* ordered MoSe0.75Te1.25, two-dimensional (2D) nanosheet: DFT-LDA D(E) averaged from about 0.2 eV below to about 0.2 eV above E_F 0.264 states/eV per atom
* SrLaAgS3 (C2/m): r2SCAN+rVV10 hole effective mass along [010] 0.36 m0, effective mass of holes in the c direction 0.68 m0
* (110)-oriented Sc5Ge2Te2 surface (Cmce, No. 64), terminated by half a layer of Sc, with Sc and Ge beneath: r2SCAN meta-GGA direction-averaged surface stress (tensile positive) 0.6 N/m
* W3Mn3C (Fd-3m, No. 227): r2SCAN meta-GGA saturation magnetic polarisation J_s 0.40 T, electron spin polarisation at ε_F 10 %